Computed values

Compound & Space group & System & Method & Longest Cr bond length in the first coordination shell [angstrom] & Relative volume change [%] \\
\hline
CrCo & Pnma, #62 & at 20 GPa & r2SCAN meta-GGA & 2.467 & -5.926 \\